Calculated properties

compound	space group	functional	result
GaAgSTe	I212121, #24	r2SCAN	unit cell volume (Z = 4) 411.5 Å³
Hf2Mn6B	Fm-3m	PBEsol	unit cell volume (36 atoms) 451.6 Å³; volume per atom 12.55 Å³
ZnSiAsSb	Cc	PBEsol	unit cell volume 384.3 Å³; number of atoms in the cell 16
GaP	P-6m2, #187	PBE	unit cell volume 35.91 Å³; number of formula units Z 1